Computed values

Within MACE-MPA-0 (machine-learned potential), monoclinic SnGeSi4O12 [C2] is found to have a unit cell volume (Z = 2) of 513.3 Å³. Within optPBE-vdW, orthorhombic Si2CGe [Pmm2] is found to have a cell volume V of 64.04 Å³ and a number of atoms in the cell of 4. Within DFT-HSE06, tetragonal LaBi2O3Cl3 [P4/nmm] is found to have a volume of the unit cell (18 atoms) of 352.3 Å³. Within optB88-vdW, Ba2SCl2 [P-3m1] is found to have a unit cell volume of 166.7 Å³, a number of atoms in the cell of 5 and a volume per atom of 33.35 Å³. Bi2Sr2MgCu2O8 [I4/mmm] was studied in PBE+D3(BJ), where its unit cell volume (Z = 2) equals 415.2 Å³. rhombohedral LaWAs3 [R-3c] was studied in PET-OMat-S (machine-learned potential), where its volume of the unit cell (hexagonal axes, 30 atoms) equals 690.5 Å³ and its volume per atom equals 23.02 Å³. trigonal Pt2In3 [P-3m1] was studied in DFT-r2SCAN, where its unit cell volume (Z = 1) equals 100.6 Å³. cubic Ba2ErSbO6 [Fm-3m] was studied in LDA+U, where its conventional cell volume equals 573.3 Å³ and its number of formula units Z equals 4. hexagonal Sc5Hf3 [P-6m2] was studied in DFT-PBEsol, where its unit cell volume (Z = 1) equals 179.7 Å³. Within GFN1-xTB (tight binding), orthorhombic MgCuAgI4 [Ama2] is found to have a conventional cell volume of 975.3 Å³ and a number of formula units Z of 4. Within r2SCAN+rVV10, triclinic Li2Hg3S4 [P-1] is found to have a conventional cell volume of 193.8 Å³, a number of formula units Z of 1 and a volume per atom of 21.53 Å³. Within DFT (LDA), hexagonal SnSe [P63mc] is found to have a unit cell volume (8 atoms) of 214.1 Å³ and a volume per atom of 26.76 Å³.